When electron carriers in SrAgScS3 in P21/m is calculated with HSE06 + SOC, the thermopower S with 1e+18 carriers/cm³ at 600 K is -532 uV/K, the thermopower S with 1e+19 carriers/cm³ at 600 K is -336 uV/K, the thermopower S with 1e+20 carriers/cm³ at 600 K is -153 uV/K and the thermopower S with 1e+21 carriers/cm³ at 600 K is -37 uV/K. When holes in HgZnTe2 in I-42d is calculated with r²SCAN + SOC (remark: The undoped crystal's own electrons and holes change the coefficient by 10 μV/K or more up to 10¹⁸ per cm³ at 600 K and up to 10¹⁹ at 900 K, and the second set's often at heavier doping and lower temperature too. Those values, of which some even have their sign reversed, hang on the gap, and on giving electrons and holes the same relaxation time. r2SCAN usually makes a gap too narrow. HSE06 gives these bands a gap of 0.79 eV), the thermopower S with 1e+18 carriers/cm³ at 600 K is 374 uV/K, the thermopower S with 1e+19 carriers/cm³ at 600 K is 339 uV/K, the thermopower S with 1e+20 carriers/cm³ at 600 K is 161 uV/K and the thermopower S with 1e+21 carriers/cm³ at 600 K is 55 uV/K. We ran r²SCAN + SOC on electron carriers in CaZrGeO5 in P-1 and found that its thermopower S with 1e+18 carriers/cm³ at 600 K is -514 uV/K, its thermopower S with 1e+19 carriers/cm³ at 600 K is -318 uV/K, its thermopower S with 1e+20 carriers/cm³ at 600 K is -141 uV/K and its thermopower S with 1e+21 carriers/cm³ at 600 K is -41 uV/K. We ran r²SCAN + SOC on holes in rock-salt GeSe in Fm-3m (remark: The undoped crystal's own electrons and holes change the coefficient by 10 μV/K or more up to 10¹⁸ per cm³ at 300 K, up to 10¹⁹ at 600 K and up to 10¹⁹ at 900 K, and the second set's often at heavier doping and lower temperature too. Those values hang on the gap, and on giving electrons and holes the same relaxation time. r2SCAN usually makes a gap too narrow. HSE06 gives these bands a gap of 0.14 eV) and found that its thermopower S with 1e+18 carriers/cm³ at 600 K is 54 uV/K, its thermopower S with 1e+19 carriers/cm³ at 600 K is 116 uV/K and its thermopower S with 1e+20 carriers/cm³ at 600 K is 98 uV/K. We ran HSE06 + SOC on electron carriers in In3SbS6 in P21/m and found that its thermopower S with 1e+18 carriers/cm³ at 600 K is -623 uV/K, its thermopower S with 1e+19 carriers/cm³ at 600 K is -425 uV/K, its thermopower S with 1e+20 carriers/cm³ at 600 K is -232 uV/K and its thermopower S with 1e+21 carriers/cm³ at 600 K is -87 uV/K. We ran HSE06 hybrid DFT on electron carriers in HoRh3C in Pm-3m and found that its thermopower S with 1e+18 carriers/cm³ at 600 K is 4 uV/K, its thermopower S with 1e+19 carriers/cm³ at 600 K is 4 uV/K, its thermopower S with 1e+20 carriers/cm³ at 600 K is -1 uV/K and its thermopower S with 1e+21 carriers/cm³ at 600 K is -20 uV/K. When electron carriers in double perovskite Na2LiAlH6 is calculated with HSE06 + SOC, the thermopower S with 1e+18 carriers/cm³ at 600 K is -667 uV/K, the thermopower S with 1e+19 carriers/cm³ at 600 K is -470 uV/K, the thermopower S with 1e+20 carriers/cm³ at 600 K is -278 uV/K and the thermopower S with 1e+21 carriers/cm³ at 600 K is -119 uV/K. We ran r²SCAN + SOC on electron carriers in Bi2GeO5 in Cmc21 and found that its thermopower S with 1e+18 carriers/cm³ at 600 K is -539 uV/K, its thermopower S with 1e+19 carriers/cm³ at 600 K is -343 uV/K, its thermopower S with 1e+20 carriers/cm³ at 600 K is -162 uV/K and its thermopower S with 1e+21 carriers/cm³ at 600 K is -29 uV/K. When electrons in CaSc2S4 in Pnma is calculated with r²SCAN + SOC, the thermopower S with 1e+18 carriers/cm³ at 600 K is -563 uV/K, the thermopower S with 1e+19 carriers/cm³ at 600 K is -366 uV/K, the thermopower S with 1e+20 carriers/cm³ at 600 K is -182 uV/K and the thermopower S with 1e+21 carriers/cm³ at 600 K is -78 uV/K. We ran HSE06 + SOC on hole-type charge carriers in LaYS2F2 in P4mm and found that its thermopower S with 1e+18 carriers/cm³ at 600 K is 645 uV/K, its thermopower S with 1e+19 carriers/cm³ at 600 K is 448 uV/K, its thermopower S with 1e+20 carriers/cm³ at 600 K is 264 uV/K and its thermopower S with 1e+21 carriers/cm³ at 600 K is 126 uV/K. We ran r²SCAN + SOC on electrons in K3SbSe4 in R3c and found that its thermopower S with 1e+18 carriers/cm³ at 600 K is -554 uV/K, its thermopower S with 1e+19 carriers/cm³ at 600 K is -357 uV/K, its thermopower S with 1e+20 carriers/cm³ at 600 K is -177 uV/K and its thermopower S with 1e+21 carriers/cm³ at 600 K is -66 uV/K. When electron carriers in CuGaSiSe4 in I-4 is calculated with HSE06 + SOC, the thermopower S with 1e+18 carriers/cm³ at 600 K is -432 uV/K, the thermopower S with 1e+19 carriers/cm³ at 600 K is -248 uV/K, the thermopower S with 1e+20 carriers/cm³ at 600 K is -133 uV/K and the thermopower S with 1e+21 carriers/cm³ at 600 K is -73 uV/K.